First-principles data

At the HSE06 level, AuScBaTe$_{3}$ in Cmcm shows a unit cell volume (24 atoms) of 728.6 Å³ and a volume per atom of 30.36 Å³.